LiZn2GaSe4 [No. 121] was studied in AFQMC on cohesion (with the RPA's size correction), where its auxiliary-field QMC cohesive energy E_coh equals 3.19 eV atom⁻¹ and its ratio of the correlation contribution to the total cohesive energy equals 37 %.
Ti5TaO12 [C2/m] was studied in r2SCAN+U shifted to the HSE06 gap, where its real part of the refractive index at 589 nm with the electric field 48° off the a axis equals 1.33, its refractive index at 589 nm at 25° to the c axis equals 2.40 and its index of refraction along b at a wavelength of 589 nm equals 2.41.
Within r2SCAN+U, NaCeMnWO6 [No. 160] is found to have a shortest W–O bond length of 1.86 Å, a shortest Mn–O bond length of 2.04 Å, a shortest Ce–O bond length of 2.37 Å and a shortest Na–O bond length of 2.52 Å.
uvarovite (Ca3Cr2Si3O12) was studied in BLYP (remark: in its own antiferromagnetic order), where its net magnetic moment μ equals 0.00 μB per atom.
Within mBJ, wurtz-kesterite Li2ZnSnSe4 is found to have a calculated difference between the lowest direct gap and the fundamental band gap in mBJ of 0.00 eV.
Mg2ZnMoO6 [R3] was studied in r²SCAN, where its static k value equals 15.2.
Within r²SCAN, VFeRhGa [No. 216] is found to have a V 3d partial density of states at the Fermi level per eV per V atom of 0.51, a Fe 3d partial density of states at the Fermi level per eV per Fe atom of 0.43, a Rh 4d partial density of states at the Fermi level per eV per Rh atom of 0.30, a Ga 4s partial density of states at the Fermi level per eV per Ga atom of 0.009 and a Ga 4p partial density of states at the Fermi level per eV per Ga atom of 0.13.
CdCr2VO6 [No. 146] (uniaxially strained by +3% along [11-20]) was studied in r2SCAN+rVV10, where its maximum local spin moment equals 2.573 μ_B.
alpha-tricalcium dinitride (600 K) was studied in r²SCAN, where its frequency ω at which the normalized cumulative κ_L of 100 nm grains reaches 50% equals 71 1/cm and its frequency ω at which the normalized cumulative κ_L of 100 nm grains reaches 90% equals 189 1/cm.
Y3Mg3PdCuZn [No. 174] was studied in r²SCAN, where its avg. Bader charge (Y) equals 1.52 e, its avg. Bader charge (Mg) equals 1.25 e, its avg. Bader charge (Pd) equals -2.84 e, its avg. Bader charge (Cu) equals -3.07 e and its avg. Bader charge (Zn) equals -2.39 e.
Within r²SCAN, Sc5Ni2Ga5 [C2/m] is found to have a per-atom electron population of the occupied Sc(3d) states of 1.8, an occupied Sc 3d band center relative to the Fermi level of -1.68 eV, a per-atom electron population of the occupied Ni(3d) states of 8.8, an occupied Ni 3d band center relative to the Fermi level of -2.04 eV, a per-atom electron population of the occupied Ga(4s) states of 1.2 and an occupied Ga 4s band center relative to the Fermi level of -6.63 eV.
The (110) surface plane of tetragonal MnFeAs [No. 129] (terminated by half a plane of Fe over MnAs) was studied in r²SCAN, where its Δz of surface Fe (positive away from the slab center) equals -0.49 Å.
Within r²SCAN, BaMgAlSi2 [No. 119] is found to have a modulus of rigidity (G) of 35.9 GPa, an elastic modulus (E) of 88.1 GPa, a Poisson ratio (ν) of 0.23, a mass per unit volume of 3.60 g cm⁻³, a bulk modulus under hydrostatic loading of 51.8 GPa and a universal anisotropic index of 0.83.
Within r²SCAN, BiMgGaS4 [No. 74] is found to have a heat of formation of -0.85 eV atom⁻¹.
Within r²SCAN, LuWO4Cl [P-1] is found to have an elastic tensor component C24 of -2.6 GPa, an elastic tensor component C25 of 5.2 GPa, an elastic tensor component C26 of -15.4 GPa, an elastic tensor component C34 of -4.0 GPa, an elastic tensor component C35 of 6.2 GPa and an elastic tensor component C36 of 14.0 GPa.
Within r2SCAN+rVV10, C16H11NOS [No. 9] is found to have a hull distance of 219 meV per atom, an E_coh per atom of 5.34 eV atom⁻¹ and a mass per unit volume of 1.46 g cm⁻³.
CsInO2 [No. 122] was studied in r²SCAN, where its average volume per atom equals 21.0 Å³/atom.
Fe2MnSi [Fm-3m] was studied in DFT-LDA, where its unit-cell edge length a equals 5.469 Å. In experiments on it, a = 5.663 Å (L21, 298 K).
Within r²SCAN, Sr6CuN [C2/m] is found to have a heat of formation of -0.20 eV atom⁻¹.
Within r²SCAN, La2YGa4 [No. 71] is found to have a L* (CIELAB colour) of 76, a CIELAB a* of -2, a b* of 2 and a metric chroma C*_ab of 3.
Within r²SCAN, ScNi4In [No. 216] is found to have a per-atom electron population of the occupied Sc(3d) states of 2.0, an occupied Sc 3d band center relative to the Fermi level of -2.52 eV, a per-atom electron population of the occupied Ni(3d) states of 8.9, an occupied Ni 3d band center relative to the Fermi level of -1.98 eV, a per-atom electron population of the occupied In(5s) states of 1.3 and an occupied In 5s band center relative to the Fermi level of -6.85 eV.
A Sb-on-Sn antisite (SbSn) in chalcopyrite-type zinc tin antimonide was studied in r2SCAN+rVV10 with HSE06 band edges, where its N_unpaired (q = +1) equals 0.00 and its N_unpaired (q = 0) equals 1.
Within r2SCAN+rVV10 with HSE06 band edges, a Pt(110) (Fm-3m)/CsGeI3(11-20) (R3m) stack (remark: this method failed a lab check: a barrier's change between two metals on one substrate) is found to have a Schottky barrier height for electrons of 1.35 eV and a Schottky barrier height for holes of -0.285 eV.
KNa2AsS4 [No. 121] was studied in r2SCAN+rVV10 shifted to the HSE06 gap, where its direct absorption onset at α = 1 μm⁻¹ equals 3.84 eV, its calculated absorption threshold measured from the band-gap energy equals 0.72 eV, its direct absorption onset at α = 10 μm⁻¹ equals 4.33 eV, its α_direct at λ = 589 nm equals 0.00 per μm and its ideal solar conversion efficiency of a 0.5 micron thick PV cell without phonon-assisted absorption equals 0.6 %.
Within r²SCAN, BaSr3Pt8 [No. 160] is found to have an optical absorption per unit volume of a small spherical particle in water between 400 and 700 nm of 21 μm²/μm³ and an optical absorption per unit volume of a small spherical particle in water between 700 and 1350 nm of 5.1 μm²/μm³.
amorphous Hf37Zn37Ta26 oxide was studied in r2SCAN with HSE06's shift (remark: a learned potential made the glass), where its calculated Tauc gap energy E_T equals 4.78 eV and its n (λ = 633 nm) equals 2.083.
Within r²SCAN, TaNb14Ir [Cmmm] is found to have an avg. Bader charge (Ta) of -0.04 e, an avg. Bader charge (Nb) of 0.14 e and an avg. Bader charge (Ir) of -1.96 e.
Within r2SCAN+rVV10, C15H10MnO7 [No. 15] is found to have a hole eff. mass (5° from a) of 14 m_e, a b-axis hole effective mass of 35 m_e and a hole mass 5° off the ab-plane normal of 41 m_e.
Within HSE, an interstitial Cl atom (Cl_i) in amorphous Ge33.33O66.67 (mean of the individual site values) (remark: this method failed its lab check; a learned potential made the glass) is found to have a (+1/0) level relative to the valence band maximum of 2.09 eV, a donor ionization energy (+1/0) of 3.14 eV, an acceptor ionization energy (0/-1) of 2.24 eV, a (0/-1) level's depth below the conduction band minimum of 2.98 eV, a (+1/-1) level relative to the valence band maximum of 2.16 eV and a (+1/-1) level's depth below the conduction band minimum of 3.06 eV.
The Ge-Ca pair (GeY–CaY) in cubic yttrium sesquioxide [No. 206] was studied in HSE (remark: shallow levels aren't counted), where its most positive stable charge state equals 2 e.
Within r2SCAN+rVV10, PbRuCl6 [No. 12] is found to have a density of states effective mass for electrons of 15 m_e, an effective density of states in the conduction band at 300 K of 1.5e+21 cm⁻³, an energy difference from the first conduction band to the next with the same spin of 0.00 eV, a hole eff. mass of 15 m_e, a density of states effective mass of holes of 14 m_e and a hole effective density of states (Nv) at 300 K of 1.3e+21 cm⁻³.
Within r²SCAN, GaTi2V2S8 [No. 44] is found to have an incompressibility of 71 GPa.